Within r2SCAN, from the Fermi surface, BaCo2Si2 [P21/c] is found to have a mean plasma frequency of 2.04 eV. Within SevenNet-l3i5 (machine-learned potential), V₂HfSiC₄ [P3m1] (remark: doubtful: it relaxed to a cell whose proportions differ from the given one's by over 8%) is found to have a lowest optical phonon at the zone centre (negative if imaginary) of 78.42 cm⁻¹. HfOS [P4/nmm] was studied in r2SCAN, where its bulk over shear modulus equals 1.90, its longitudinal sound speed equals 5.85 km/s, its transverse sound speed equals 3.25 km/s, its mean sound speed equals 3.62 km/s, its Debye temperature equals 453 K and its minimum lattice thermal conductivity equals 1.2 W/(m K). Within r2SCAN with HSE06 band edges, crystalline AlNb on an a-ZrO₂ substrate, with 7 O/nm² at the interface (remark: a learned potential made the glass; doubtful) is found to have a hole barrier of 4.085 eV. Within r2SCAN+SOC, Ni₁₀ZrSc [Pmmm] is found to have a magnetic hardness parameter of 1.77, a bound on the energy product of 13 kJ/m³ and a spin magnetisation of 0.26 T. LiMgN₂H₁₈B₃ [P6₃/m] was studied in r2SCAN, where its rms displacement along one axis at 298 K (Li) equals 0.215 Å, its rms displacement along one axis at 298 K (Mg) equals 0.143 Å, its rms displacement along one axis at 298 K (B) equals 0.155 Å, its rms displacement along one axis at 298 K (N) equals 0.177 Å and its rms displacement along one axis at 298 K (H) equals 0.254 Å. V_Ti× (site 1 of 2) in VTi₂ZrS₈ [P1̄] (36-atom cell, from the pure elements) was studied in r2SCAN, where its formation energy equals 6.53 eV. Y₄GeBiSe₂ [P2/m] was studied in r2SCAN+rVV10, where its bulk modulus equals 72 GPa.